formula	method	remark	theoretical slab bandgap [eV]
ThO_x-layered amorphous SiO2/largely crystalline HfO2 stack	r2SCAN with HSE06's opening	a learned potential made the glass	5.085